Simulation summary

Sc2Be3C3 in P63/mmc; HSE06 hybrid DFT; computed minimum direct band gap: 2.11 eV
copper oxide CuO in P4_2/mmc; PBEsol+DMFT; max. long-lived d moment (PM state): 0.830 Bohr magnetons; max. instantaneous d moment: 0.936 Bohr magnetons
lanthanum manganese tin sulfide La6MnSn2S14 in P3; r2SCAN meta-GGA (remark: without LO-TO splitting); highest phonon wavenumber at q = 0 (without LO–TO splitting): 394 cm⁻¹
NaV3O7 in Pmn21; r²SCAN+U; bulk modulus B: 47 GPa